WC gives Hg3Zn3S5Se (P3m1) a volume of the unit cell (Z = 1) of 279.4 Å³.
r2SCAN gives AgScO2 (P63/mmc) a unit cell volume of 111.0 Å³ and a number of formula units Z of 2.
r2SCAN+U gives Ba2TaMoO6 (Fm-3m) a conventional cell volume of 558.0 Å³, a number of formula units Z of 4 and a volume per atom of 13.95 Å³.
rev-vdW-DF2 gives Heusler TiNi2Ga (Fm-3m) a unit cell volume (16 atoms) of 200.3 Å³.
PBEsol predicts that Al5N3P2 (R3m) has a unit-cell volume (hexagonal axes) of 415.4 Å³, a number of atoms in the cell of 30 and a volume per atom of 13.85 Å³.
MS0 predicts that NiPd3 (Cmmm) (remark: doubtful: the cell isn't fully relaxed) has a unit cell volume of 111.3 Å³ and a number of atoms in the cell of 8.
PBEsol predicts that TiWSi (I4mm) has a volume of the unit cell of 87.77 Å³, a number of atoms in the cell of 6 and a volume per atom of 14.63 Å³.
r2SCAN+U gives Fe2P2O7·2H2O (P21/c) a unit cell volume of 673.2 Å³ and a number of atoms in the cell of 68.
PBEsol predicts that Co4Pd3Mn2 (C2/m) has a unit cell volume of 226.1 Å³, a number of atoms in the cell of 18 and a volume per atom of 12.56 Å³.
rigid-ion Morse (force field) gives MgZnO2 (Pmc21) a volume of the conventional unit cell (8 atoms) of 94.79 Å³.
PET-MAD-S 1.6 (machine-learned potential) predicts that Ru6Al5Sn (Cmmm) has a unit cell volume of 331.1 Å³, a number of atoms in the cell of 24 and a volume per atom of 13.79 Å³.
LDA gives Rb2SnBr6 (rubidium hexabromostannate) (I4/m) a volume of the unit cell (18 atoms) of 557.0 Å³.